DFT results

- LaB6 (lanthanum boride) (#221): r²SCAN net magnetic moment 0.00 μB per formula unit
- Be4P2O5F8 (#5): PBE total spin moment per formula unit 0.00 μB
- Zn8RhTi7N16 (zinc rhodium titanium nitride) (#1): r²SCAN (remark: the magnetic order is undecided) M_tot per f.u. 1.00 Bohr magnetons
- ScZrTaB6 (scandium zirconium tantalum boride) (#38): r²SCAN total spin moment 0.00 μB/formula unit
- VAsBr (#156): optB88-vdW (remark: another spin order may be lower) net moment 0.75 μB/formula unit
- Ba12Hf6Zr5TiO36 (#123): r²SCAN total magnetic moment 0.00 μB/formula unit
- ZnBe2Br6 (zinc beryllium bromide) (#25): r2SCAN+rVV10 net moment 0.00 μB/formula unit
- CaNdCo2 intermetallic (#160): r²SCAN (remark: 4f moments left out) net magnetic moment 0.00 μB per formula unit
- Hf2Si (I4/mcm): PBEsol M_tot per f.u. 0.00 Bohr magnetons
- CdFeSSe (#8): r²SCAN net magnetic moment 0.00 μB/formula unit
- rock-salt NdTe: HSE06 (remark: other calculations of this phase find no net moment) magnetic moment 3.36 μB per formula unit
- Co5Pd intermetallic (#12): r²SCAN M_tot per f.u. 9.67 Bohr magnetons
- TiHfTaNbO8 (#2): PBE (remark: another spin order may be lower) net magnetic moment 1.83 μB/formula unit
- BaAg3Al5 intermetallic (#63): revTPSS net magnetic moment 0.00 μB per formula unit
- InGaGeS (I212121): r²SCAN net magnetic moment 0.00 μB per formula unit
- CrGeO4 (I41md): r²SCAN magnetic moment 2.00 μB/formula unit